First-principles data

Crystal	Space group	Method	Result
GaP(001) contacted by Be	-	DFT-r2SCAN	γ_int 1.60 J m-2
CdGaSbTe	R3m, no. 160	HSE06 with spin–orbit coupling	ratio of a-axis electrical conductivity to relaxation time at room temperature without doping 0.00025 ×10¹⁸ per Ω m s; ratio of a-axis electrical conductivity to relaxation time at 600 K without doping 0.042 ×10¹⁸ per Ω m s; ratio of a-axis electrical conductivity to relaxation time at 900 K without doping 0.31 ×10¹⁸ per Ω m s; intrinsic electrical conductivity in the c direction divided by the relaxation time at room temperature 0.00011 ×10¹⁸ per Ω m s; intrinsic electrical conductivity in the c direction divided by the relaxation time at 600 K 0.018 ×10¹⁸ per Ω m s; intrinsic electrical conductivity in the c direction divided by the relaxation time at 900 K 0.12 ×10¹⁸ per Ω m s
KLaCdBr6	P-31c, no. 163	r2SCAN+rVV10	atomic volume 35.8 Å3/atom
ordered Mg0.5Zn1.5Pt	P6/mmm, no. 191	DFT-HSE06	min. optical phonon freq. at Γ (imag. as negative) 39.97 1/cm
Ba3In2P4	C2/c, no. 15	r2SCAN+rVV10	K0 46 GPa
Sc2Mg3AgAu2	P-4m2, no. 115	DFT-r2SCAN	scandium electric field gradient (Vzz) -0.49 ×10²¹ V/m²; asymmetry parameter η of the Sc EFG tensor 0.67; abs(CQ) for Sc 2.61 MHz; highest nuclear quadrupole resonance frequency of scandium 0.534 MHz; silver electric field gradient (Vzz) 0.77 ×10²¹ V/m²; asymmetry parameter η of the Ag EFG tensor 0.00
Rb3(AsF6)Cl2	C2/m, no. 12	DFT-r2SCAN	ΔE_hull 62 meV/atom; E_coh per atom 3.53 eV atom⁻¹; ρ_calc 2.91 g/cm^3
Mn(SO4)2	C2/m	r2SCAN+U+rVV10	largest on-site spin moment (sphere-integrated) 2.75 μ_B
SrMg2Sn2	I4/mmm	vdW-DF-cx	theoretical bandgap 0.00 eV
In0.3125Ga0.6875As0.4375P0.5625/AlxGa1−xAs (x = 0.625) heterostructure, strained to GaAs (001)	-	HSE06 with spin–orbit coupling	electron barrier from In0.3125Ga0.6875As0.4375P0.5625 into Al0.625Ga0.375As 0.286 eV; hole barrier from In0.3125Ga0.6875As0.4375P0.5625 into Al0.625Ga0.375As 0.127 eV; theoretical bandgap of In0.3125Ga0.6875As0.4375P0.5625 1.54 eV; theoretical bandgap of Al0.625Ga0.375As 1.95 eV
MgZrInAl	Pmmm	DFT-r2SCAN	abs(CQ) for Zr 4.62 MHz; highest nuclear quadrupole resonance frequency of zirconium 1.23 MHz; indium electric field gradient (Vzz) 12.3 ×10²¹ V/m²; asymmetry parameter η of the In EFG tensor 0.70; abs(CQ) for In 229 MHz; highest nuclear quadrupole resonance frequency of indium 36.5 MHz
Mg2NbIr	F-43m, no. 216	N12	hole effective mass (harmonic mean over directions) 0.539 m_0
PrMo2SbO9	C2/c	DFT-r2SCAN	average Pr Bader charge 2.38 e; average Mo Bader charge 2.75 e; average Sb Bader charge 2.02 e; average O Bader charge -1.10 e
V4MoMn5	P4/mmm, no. 123	DFT-r2SCAN	wavelength of the dip in R(λ) 520 nm; reflectivity at the dip wavelength 46 %
Y2Pt12Si7	P-3, no. 147	DFT-r2SCAN	number of 4d electrons per yttrium atom in filled states 2.1; occupied Y 4d band center relative to the Fermi level -3.46 eV; number of 5d electrons per platinum atom in filled states 9.0; occupied Pt 5d band center relative to the Fermi level -4.39 eV; number of 3p electrons per silicon atom in filled states 2.9; occupied Si 3p band center relative to the Fermi level -5.16 eV
CuAuBe2	Fm-3m	DFT-r2SCAN	atomic volume 11.2 Å3/atom